Calculated properties

## TaFe4Co in F-43m
r²SCAN results
wavelength (dip in reflectance): 410 nm
reflectance (dip in reflectance): 50 %

## BaSrGaGeN in P21/m, n-type carriers
HSE06+SOC results
highest power factor over relaxation time (300 K): 7.6 ×10¹⁰ W/(m K² s)
highest power factor over relaxation time (600 K): 20 ×10¹⁰ W/(m K² s)
highest power factor over relaxation time (900 K): 33 ×10¹⁰ W/(m K² s)

## YZn5 in P6/mmm
r²SCAN results
remark: metallic, and in good metals electrons carry most of the heat
electronic thermal conductivity by Wiedemann Franz at 300 K: 46 W/(m K)
bulk over shear modulus: 1.61
longitudinal sound speed: 4.92 km/s
transverse sound speed: 2.87 km/s
mean sound speed: 3.18 km/s
Debye temperature: 371 K
minimum lattice thermal conductivity: 0.91 W/(m K)

## TiSi2O6 in C2/c
r²SCAN results
mean Bader charge (Ti): 2.40 e
mean Bader charge (Si): 3.35 e
mean Bader charge (O): -1.52 e

## Ti5Ru4Al in P4/mmm
vdW-DF results
density of states within about 0.2 eV of the Fermi level: 0.513 states/eV per atom

## CaYZn2Ge2 in P-3m1
HSEsol results
bulk modulus: 69 GPa

## La3CuGeS7 in P63, at 300 K
r²SCAN results
lattice thermal conductivity: 2.5 W/(m K)
isotopically pure lattice thermal conductivity: 2.5 W/(m K)
lattice thermal conductivity in 100 nm grains: 1.5 W/(m K)
lattice thermal diffusivity: 1.5 mm²/s
isochoric heat capacity: 1.66 MJ/(m³ K)
heat capacity weighted anharmonic linewidth percent of frequency: 1.8

## Zr5In2Cd in I4/mmm
PET-OMat-S (machine-learned potential) results
volume: 22 Å³/atom

## Rb3TlO2 in Pmmn
r2SCAN+rVV10 shifted to the HSE06 gap results
refractive index at 589 nm (along a): 1.24
refractive index at 589 nm (along b): 2.20
refractive index at 589 nm (along c): 2.10

## LiMgTa2S4Cl in P-6c2
r²SCAN results
shear modulus: 52 GPa
Young's modulus: 128 GPa

## Pt4Ag in I4/m
EAM (force field) results
volume: 15 Å³/atom

## langbeinite-type K2Ni2(SO4)3
r2SCAN+U results
isochoric specific heat at 298 K: 0.664 J/(g K)

## Er2Fe3Si5 in P4/mnc
r²SCAN results
shear modulus: 109 GPa
Young's modulus: 260 GPa

## wurtzite GaN, temperature: 300
Boltzmann equation in the hybrid HSE06 results
mean lattice thermal conductivity at 300 K by the Boltzmann equation in HSE06: 235.04 W/(m K)
lattice thermal conductivity in its worst direction at 300 K by the Boltzmann equation in HSE06: 231.75 W/(m K)
ratio of the best direction's lattice thermal conductivity to the worst's at 300 K by the Boltzmann equation in HSE06: 1.02
mean width of the phonons, as a share of their frequency, at 300 K by the Boltzmann equation in HSE06: 0.20 %
share of the lattice thermal conductivity that is tunnelling between modes at 300 K by the Boltzmann equation in HSE06: 0.00 %
experiment: thermal conductivity = 210 W/(m K) (hexagonal)

## PbB4O7 in Pmn21, n-type carriers
r2SCAN+SOC results
Seebeck coefficient at 600 K (doping 1e+18 per cm³): -572 μV/K
Seebeck coefficient at 600 K (doping 1e+19 per cm³): -375 μV/K
Seebeck coefficient at 600 K (doping 1e+20 per cm³): -188 μV/K
Seebeck coefficient at 600 K (doping 1e+21 per cm³): -45 μV/K

## TiZr2N in Immm
r²SCAN results
lattice constant a: 3.327 Å
lattice constant b: 4.089 Å
lattice constant c: 9.963 Å
density: 5.987 g/cm³
mean distance to the nearest neighbour: 2.150 Å

## Be2B2O5 in C2
r²SCAN results
calculated band gap: 7.8 eV

## ZnSiAsP (0 1 1) in I212121, outermost layer half a layer of As, subsurface Zn, from the bulk band edges
r²SCAN results
surface ionization energy: 4.9 eV

## MgCu5 in P6/mmm, zinc on the magnesium site, 1 out of 6
HSE06 results
density of states within about 0.4 eV of the Fermi level: 0.271 states/eV per atom

## La4ZnGe3 in Pmm2
r²SCAN results
resistivity times mean free path along worst axis: 95.1 ×10⁻¹⁶ Ω m²
spin polarisation of current: 58 %

## Zn3WN4 in I-42m, positive charge carriers (holes)
HSE06+SOC results
highest power factor over relaxation time (300 K): 25 ×10¹⁰ W/(m K² s)
highest power factor over relaxation time (600 K): 56 ×10¹⁰ W/(m K² s)
highest power factor over relaxation time (900 K): 74 ×10¹⁰ W/(m K² s)

## Ba2PtO3 in Immm
r2SCAN shifted to the HSE06 gap results
refractive index at 589 nm (along a): 2.28
refractive index at 589 nm (along b): 2.50
refractive index at 589 nm (along c): 2.41

## orthorhombic Si2CN4(100) on a trigonal SrMg2Bi2(0001) substrate
r2SCAN+rVV10 with HSE06 band edges results
valence offset (film less substrate): -2.91 eV
conduction offset (film less substrate): 2.30 eV

## Mg3Cd2HgTe6 in P3m1
PBEsol results
lowest optical phonon at the zone centre (negative if imaginary): 15.34 cm⁻¹

## LuScSe2BrCl in Pmm2
HSE06+D3 results
volume: 28 Å³/atom

## LiInS2 in Pna21
r²SCAN results
calculated band gap: 2.8 eV
experiment: band gap = 3.57 eV (orthorhombic, direct)

## ScInSe3 in Cmc21
HSE06+SOC results
undoped Seebeck coefficient (a, 600 K): -649 μV/K
undoped Seebeck coefficient (a, 900 K): -432 μV/K
undoped Seebeck coefficient (b, 600 K): 1214 μV/K
undoped Seebeck coefficient (b, 900 K): 860 μV/K
undoped Seebeck coefficient (c, 600 K): -912 μV/K
undoped Seebeck coefficient (c, 900 K): -638 μV/K

## MoMnFeGa in F-43m
HISS results
remark: doubtful
calculated band gap: 0.4 eV

## EuIrAgH6 in F-43m
r²SCAN results
electrons per atom (filled shells, Ag 4d): 9.9
band centre from the valence band top (filled shells, Ag 4d): -4.92 eV
electrons per atom (filled shells, H 1s): 1.1
band centre from the valence band top (filled shells, H 1s): -6.01 eV

## Ag2CdSiO4 (1 1 0) in I-4, outermost layer half a layer of AgCd, subsurface O, from the bulk band edges
r²SCAN results
surface ionization energy: 4.9 eV

## Ga2GeO5 in Pnnm
DD-r2SCANH with spin-orbit coupling results
calculated band gap: 6.2 eV

## Li2MgRhO4 in P2/m
r²SCAN results
net magnetic moment: 0.1 μB/atom